RbKCu2H4 (space group C2), temperature: 600, bands: hse06, doping: 21 / Boltzmann transport at a constant relaxation time (r2SCAN's bands fitted to HSE06's, with spin-orbit coupling) / thermoelectric power for 10²¹ electrons/cm³ at 600 K assuming a constant relaxation time: -43 μV K⁻¹ / electron conductivity effective mass at n = 10²¹ cm⁻³ and 600 K: 0.54 m_0 / Nv*K* (n-type, n = 10²¹ cm⁻³, T = 600 K): 1.6 / power factor S²σ at optimal electron doping at 600 K for a relaxation time of 10 fs: 16.9 μW/(cm K²) / doping-optimised n-type power factor along the most favourable axis at 600 K for a 10 fs scattering time: 26.6 μW/(cm K²) / best-to-worst-axis S²σ ratio at 600 K, at the electron concentration that maximises the best-axis S²σ: 2.7